Computed values

r²SCAN run on CdMgCa3O5 (space group Cm) finished: unit-cell volume (Z = 2) = 254.6 Å³
GGA-PBEsol run on ZrSiTe (space group P4/nmm) finished: unit-cell volume = 124.8 Å³, number of atoms in the cell = 6
SevenNet-l3i5 (machine-learned potential) run on PbCaBa2Te4 (space group P2/m) finished: unit cell volume = 312.3 Å³, number of formula units Z = 1
HSE run on Ru2BaO6 (space group P-31m) finished: cell volume V = 133.5 Å³, number of atoms in the cell = 9, volume per atom = 14.83 Å³
r²SCAN run on CuTe7Se8O32 (space group P1) finished: unit cell volume = 745.4 Å³, number of atoms in the cell = 48
SCAN+rVV10 run on 2H-CuScO2 finished: conventional cell volume = 101.2 Å³, number of atoms in the cell = 8, volume per atom = 12.65 Å³
r2SCAN+rVV10 run on Pd4Hf3Si4 (space group Immm) finished: unit cell volume (22 atoms) = 346.0 Å³
GGA-PBEsol run on Ta2Hf3C3N2 (space group I4/mmm) finished: unit cell volume (20 atoms) = 227.7 Å³
r2SCAN+rVV10 run on Mn2Ge2STe3 (space group R3m) (remark: not the ground state) finished: unit cell volume (hexagonal axes) = 569.5 Å³, number of atoms in the cell = 24
r²SCAN run on RhCs2H5 (space group Fmm2) finished: unit-cell volume (Z = 4) = 745.9 Å³
PET-OMat-S (machine-learned potential) run on Ni2FeMn (space group Pmmm) (remark: doubtful: it relaxed to a cell whose proportions differ from the given one's by over 8%) finished: cell volume V = 46.85 Å³, number of formula units Z = 1
r²SCAN run on GaRuCoZr (space group F-43m) finished: cell volume = 233.0 Å³, number of formula units Z = 4